AM05 run on Sn5SiN8 [R-3m] finished: volume of the unit cell (hexagonal axes) = 520.3 Å³, number of formula units Z = 3
MACE-MPA-0 (machine-learned potential) run on Ta3As [Pm-3n] finished: volume of the unit cell (Z = 2) = 137.7 Å³
r2SCAN+rVV10 run on MnF2 [P-3m1] finished: volume of the unit cell = 38.55 Å³, number of formula units Z = 1
WC run on Cu2MnSnS4 [Fmm2] finished: volume of the unit cell (Z = 4) = 640.8 Å³
SevenNet-l3i5 (machine-learned potential) run on In2Ga2AlP5 [Cm] finished: volume of the unit cell = 458.2 Å³, number of atoms in the cell = 20
DFT (r2SCAN) run on LaCuGa2Si [Imm2] finished: volume of the unit cell (10 atoms) = 185.4 Å³
r2SCAN+rVV10 run on Dy3B8S11Cl3 [P21/m] finished: volume of the unit cell (Z = 2) = 1015 Å³
r2SCAN+rVV10 run on In2Al2SnTe4 [C2] finished: volume of the unit cell (18 atoms) = 602.8 Å³
r2SCAN+rVV10 run on Zr4BN3 [I4/mmm] finished: volume of the unit cell = 201.0 Å³, number of atoms in the cell = 16
DFT (r2SCAN) run on Cu4Mo5O17 [P-1] finished: volume of the unit cell (52 atoms) = 624.5 Å³
PBE0 run on ZrTe3O8 [Ia-3] finished: volume of the unit cell (96 atoms) = 1504 Å³
DFT-PBE run on CaPbTi2O6 [P4/mmm] finished: volume of the unit cell = 120.9 Å³, number of formula units Z = 1